{"formula": "Ta2Pt3Se8", "sg": "Pbam", "case": "Mo on Ta's site, in the growth that favours it most", "xc": "r²SCAN with HSE06 band edges", "remark": "further charges may be stable", "formation energy (charge +1, Fermi level at VBM) [eV]": -0.05, "formation energy (charge 0, Fermi level at VBM) [eV]": 0.76, "formation energy (charge -1, Fermi level at VBM) [eV]": 2.08}
{"formula": "Mg3WO6", "sg": "R-3", "case": "Mn on Mg's site, in the growth that favours it most", "xc": "r²SCAN with HSE06 band edges", "remark": "further charges may be stable", "formation energy (charge +2, Fermi level at VBM) [eV]": -4.94, "formation energy (charge +1, Fermi level at VBM) [eV]": -2.77, "formation energy (charge 0, Fermi level at VBM) [eV]": -0.07}
{"formula": "ordered Mg0.25Cd0.75Te", "sg": "P-43m, no. 215", "case": "Cd-on-Mg antisite, in the growth that favours it most", "xc": "r²SCAN+rVV10 with HSE06 band edges", "formation energy (charge 0, Fermi level at VBM) [eV]": -0.02}
{"formula": "ordered MgBr0.5Cl1.5", "sg": "R-3m, no. 166", "case": "Se at the Br position, in the growth that favours it most", "xc": "r²SCAN+rVV10 with HSE06 band edges", "remark": "further charges may be stable", "formation energy (charge +3, Fermi level at VBM) [eV]": -0.41, "formation energy (charge +2, Fermi level at VBM) [eV]": 0.02, "formation energy (charge +1, Fermi level at VBM) [eV]": 0.31, "formation energy (charge 0, Fermi level at VBM) [eV]": 1.61, "formation energy (charge -1, Fermi level at VBM) [eV]": 4.24}
{"formula": "Li3BN2", "sg": "P21/c", "case": "Si on N's site, site 4e at 0.49 0.2 0.13, in the growth that favours it most", "xc": "r²SCAN with HSE06 band edges", "remark": "further charges may be stable", "formation energy (charge +3, Fermi level at VBM) [eV]": -1.27, "formation energy (charge +1, Fermi level at VBM) [eV]": 1.46, "formation energy (charge 0, Fermi level at VBM) [eV]": 3.42, "formation energy (charge -1, Fermi level at VBM) [eV]": 6.09}
{"formula": "half-Heusler NbRuSb", "case": "vacant Nb site, in the growth that favours it most", "xc": "r²SCAN with HSE06 band edges", "formation energy (charge -3, Fermi level at VBM) [eV]": 4.53}
{"formula": "YAG (Y3Al5O12)", "sg": "Ia-3d", "case": "Zr on Al's site, site 16a at 0 0 0, in the growth that favours it most", "xc": "r²SCAN with HSE06 band edges", "remark": "further charges may be stable", "formation energy (charge +1, Fermi level at VBM) [eV]": -3.94, "formation energy (charge 0, Fermi level at VBM) [eV]": 1.37, "formation energy (charge -1, Fermi level at VBM) [eV]": 7.82}
{"formula": "Ag2Al2SeS3", "sg": "C2, no. 5", "case": "N at the S position, site 2b at 0 0.72 0.5, in the growth that favours it most", "xc": "r²SCAN with HSE06 band edges", "formation energy (charge +1, Fermi level at VBM) [eV]": 2.76, "formation energy (charge 0, Fermi level at VBM) [eV]": 2.63, "formation energy (charge -1, Fermi level at VBM) [eV]": 3.47}
{"formula": "Mg4ZnSe5", "sg": "R3m", "case": "Pr on Zn's site, in the growth that favours it most", "xc": "r²SCAN+rVV10 with HSE06 band edges", "remark": "further charges may be stable", "formation energy (charge +1, Fermi level at VBM) [eV]": -0.71, "formation energy (charge 0, Fermi level at VBM) [eV]": 2.23, "formation energy (charge -1, Fermi level at VBM) [eV]": 5.53}
{"formula": "Sm(SeO3)Cl", "sg": "Pnma, no. 62", "case": "F at the O position, site 4c at 0.25 0.25 0.81, in equilibrium with the phases into which the crystal would decompose", "xc": "r²SCAN with HSE06 band edges", "remark": "further charges may be stable", "formation energy (charge +1, Fermi level at VBM) [eV]": -1.06, "formation energy (charge 0, Fermi level at VBM) [eV]": 1.71, "formation energy (charge -1, Fermi level at VBM) [eV]": 5.05}
{"formula": "Ag2MgGeS4", "sg": "I-4, no. 82", "case": "interstitial H atom, in the growth that favours it most", "xc": "r²SCAN with HSE06 band edges", "formation energy (charge +1, Fermi level at VBM) [eV]": 0.15, "formation energy (charge -1, Fermi level at VBM) [eV]": 3.80}
{"formula": "YIn3S6", "sg": "P21/m, no. 11", "case": "Zr at the Y position, in the growth that favours it most", "xc": "r²SCAN with HSE06 band edges", "remark": "further charges may be stable", "formation energy (charge +2, Fermi level at VBM) [eV]": -0.79, "formation energy (charge +1, Fermi level at VBM) [eV]": -1.00, "formation energy (charge 0, Fermi level at VBM) [eV]": 0.97}
{"formula": "Ca3Al2O6", "sg": "I4/mmm", "case": "Ca on Al's site, in the growth that favours it most", "xc": "r²SCAN with HSE06 band edges", "remark": "further charges may be stable", "formation energy (charge 0, Fermi level at VBM) [eV]": 2.94, "formation energy (charge -1, Fermi level at VBM) [eV]": 3.75}
{"formula": "BaAlNbO5", "sg": "C2/c, no. 15", "case": "Mg at the Al position, in the growth that favours it most", "xc": "r²SCAN with HSE06 band edges", "remark": "further charges may be stable", "formation energy (charge -1, Fermi level at VBM) [eV]": 2.86}
{"formula": "BaSb2F12", "sg": "P-1", "case": "Y on Ba's site, in the growth that favours it most", "xc": "r²SCAN+rVV10 with HSE06 band edges", "formation energy (charge +1, Fermi level at VBM) [eV]": -3.17, "formation energy (charge -1, Fermi level at VBM) [eV]": 7.20}
{"formula": "SrSeO3 (strontium selenite)", "sg": "P21/m, no. 11", "case": "Sr self-interstitial, in the growth that favours it most", "xc": "r²SCAN with HSE06 band edges", "remark": "further charges may be stable", "formation energy (charge +2, Fermi level at VBM) [eV]": -1.35, "formation energy (charge +1, Fermi level at VBM) [eV]": 2.27, "formation energy (charge 0, Fermi level at VBM) [eV]": 4.81}